First-principles data

compound, space group, functional, result
GaZn2AgS4, #121, GGA-PBEsol, unit cell volume 320.9 Å³; number of formula units Z 2
rhombohedral AlBiO3, -, HSE06, conventional cell volume (hexagonal axes) 333.7 Å³; number of formula units Z 6
Zn2Cd2TeSe3, #5, r²SCAN+rVV10, volume of the unit cell 425.8 Å³; number of atoms in the cell 16
VTaHfTe6, #156, PBE+D3(BJ), unit-cell volume 231.2 Å³; number of formula units Z 1